First-principles data

| crystal | symmetry | case | expt. | functional | remark | result |
|---|---|---|---|---|---|---|
| Mg2ZnN2 | C2/m | holes | - | HSE06 + SOC | - | (S²σ/τ)_max at room temperature 38 ×10¹⁰ W/(m K² s); (S²σ/τ)_max at T = 600 K 48 ×10¹⁰ W/(m K² s); (S²σ/τ)_max at T = 900 K 45 ×10¹⁰ W/(m K² s) |
| Cu3Ni6Ru4Co2 | C2/m | under uniaxial strain of -1.5% in the [010] direction | - | HSE06 hybrid DFT | - | computed bandgap 0.00 eV |
| chalcopyrite copper thiogallate | - | Cu interstitial, defect formation energy minimized over growth conditions | - | r²SCAN with HSE06 band edges | further charges may be stable | defect formation energy of the +1 charge state for EF at the valence band edge 0.71 eV; defect formation energy of the -1 charge state for EF at the valence band edge 4.85 eV |
| VTiO3 | R3c | - | - | derived from displacements and Berry phases for the dielectric response (r²SCAN+U) | - | mean polar phonon frequency 257 cm^-1 |
| zircon (ZrSiO4) | - | vacancy–F complex (v_O–F_O) | - | HSE06 hybrid DFT | - | (+/3+) level relative to the valence band maximum 3.32 eV; (+/3+) level's depth below the conduction band minimum 3.14 eV; (-/+) level relative to the valence band maximum 5.44 eV; (-/+) level's depth below the conduction band minimum 1.01 eV; (2-/-) level relative to the valence band maximum 5.75 eV; (2-/-) level's depth below the conduction band minimum 0.70 eV |
| Ta2TiIn2S6 | C2/m | - | - | r2SCAN meta-GGA | - | average QTAIM atomic volume of In 29.6 Å3; average QTAIM atomic volume of Ti 9.0 Å3; average QTAIM atomic volume of Ta 12.7 Å3; average QTAIM atomic volume of S 24.8 Å3 |
| Sr3MnAs3 | Pnma | - | - | r²SCAN+rVV10 | - | square root of the a-axis mean-square displacement of As at 298 K 0.111 Å; u_rms(As) along b at 298 K 0.096 Å; root-mean-square displacement of arsenic along the c axis at 298 K 0.104 Å |
| LaNi3Cu2 | P6/mmm | +2.4% biaxial strain in the (0001) plane | unstrained LaNi3Cu2 (Haucke compound, P6/mmm): band gap 0 eV (a metal, no gap) | MS-B86bl | - | computed bandgap 0.00 eV |